DFT results

PBEsol on HSE06 bands with spin–orbit coupling gives zinc blende silicon carbide a μ_n (directional avg., T = 300 K) of 2060 cm2/V·s and a μ_p at room temperature (isotropic average) of 167.5 cm2/V·s. When it is measured, the electron mobility is 1000 cm²/(V s) (3C, low field) and the hole mobility is 100 cm²/(V s) (3C, 298 K, low doping).
PBEsol on HSE06 bands with spin–orbit coupling gives B2AsSb (#160) (-3% axial strain in the [0001] direction) a μ_n (directional avg., T = 300 K) of 331.7 cm2/V·s, a μ_n (∥ stress, 300 K) of 201.1 cm2/V·s, a mean transverse electron mobility (⊥ to the loading axis, 300 K) of 397.0 cm2/V·s, a μ_p at room temperature (isotropic average) of 1489 cm2/V·s, a hole mobility along the stress direction at room temperature of 1421 cm2/V·s and a mean hole mobility transverse to the applied stress at room temperature of 1523 cm2/V·s.
PBEsol on HSE06 bands with spin–orbit coupling gives zinc blende boron phosphide (#216) a μ_n (directional avg., T = 300 K) of 1383 cm2/V·s and a μ_p at room temperature (isotropic average) of 1013 cm2/V·s. As measured, it has an electron mobility of 40 cm²/(V s) (zincblende, 300 K, approximate) and a hole mobility of 500 cm²/(V s) (zincblende, 300 K, heavy holes).
PBEsol on HSE06 bands with spin–orbit coupling gives ordered Sc0.25Ga0.25Al0.5N (#160) a μ_n (directional avg., T = 300 K) of 159.5 cm2/V·s, a mobility of electrons within the basal plane at room temperature of 176.7 cm2/V·s, a μ_e,∥c (300 K) of 125.3 cm2/V·s, a μ_p at room temperature (isotropic average) of 107.2 cm2/V·s, a basal-plane μ_p at room temperature of 36.10 cm2/V·s and a hole mobility along the c axis at room temperature of 249.5 cm2/V·s.
PBEsol on HSE06 bands with spin–orbit coupling predicts that cubic boron arsenide has a μ_n (directional avg., T = 300 K) of 1351 cm2/V·s and a μ_p at room temperature (isotropic average) of 2168 cm2/V·s.
PBEsol on HSE06 bands with spin–orbit coupling predicts that antifluorite lithium selenide (#225) (-0.8% axial strain in the [001] direction) has a μ_n (directional avg., T = 300 K) of 122.5 cm2/V·s, a μ_n (∥ stress, 300 K) of 101.7 cm2/V·s, a mean transverse electron mobility (⊥ to the loading axis, 300 K) of 132.9 cm2/V·s, a μ_p at room temperature (isotropic average) of 28.33 cm2/V·s, a hole mobility along the stress direction at room temperature of 29.23 cm2/V·s and a mean hole mobility transverse to the applied stress at room temperature of 27.89 cm2/V·s.